Simulation summary

tetragonal Rb2VCl5F (No. 107)
functional: HSE06
theoretical band gap: 2.7 eV

tetragonal CaSrTi2O6 (No. 121), P = 4 GPa
functional: HSE06
theoretical smallest direct gap: 3.808 eV

Ba4Zr3TiO12 (I4mm)
functional: r2SCAN
powder d: 1.89 pm/V
largest d with pump and harmonic polarised alike: 2.39 pm/V
Miller ratio: 0.035 pm/V

trigonal Cd2Te3I4 (No. 164)
functional: r2SCAN+D4
bulk modulus: 18 GPa

trigonal LiCdMoF6 (No. 163)
functional: r2SCAN+U
energy above hull: 3 meV/atom
density: 4.74 g/cm³

orthorhombic CsCeCuS3 (No. 63)
functional: r2SCAN+rVV10
distance to the next valence band: 0.00 eV

HfMoAl (Amm2)
functional: r2SCAN
reflectance (450 nm): 56 %
reflectance (550 nm): 58 %
reflectance (633 nm): 60 %
reflectance (650 nm): 60 %

cubic TcN (310) surface (No. 221)
functional: r2SCAN
surface energy: 1.9 J/m2